Computed values

We ran r2SCAN on Ta2Ru in I4/mmm and found that its elastic shear modulus is 84 GPa.